Simulation summary

With DFT-r2SCAN, we obtain for NiPtP glass (atomic ratio Ni:Pt:P = 44:31:25) (remark: a learned potential made the glass; this method failed its lab check) a κ_tot at 600 K of 10.3 W m⁻¹ K⁻¹.
Calculations on amorphous Ni50W50 with DFT-r2SCAN (remark: a learned potential made the glass; this method failed its lab check) yield a κ_tot at 600 K of 11.4 W m⁻¹ K⁻¹.
With DFT-r2SCAN, we obtain for Ca₇La₃ glass (remark: a learned potential made the glass; some cells are partly ordered; this method failed its lab check) a κ_tot at 100 K of 1.71 W m⁻¹ K⁻¹, a κ_tot at 150 K of 2.47 W m⁻¹ K⁻¹, a κ_tot at 200 K of 3.22 W m⁻¹ K⁻¹, a κ_tot at 250 K of 3.97 W m⁻¹ K⁻¹, a κ_tot at 400 K of 6.24 W m⁻¹ K⁻¹ and a κ_tot at 500 K of 7.76 W m⁻¹ K⁻¹.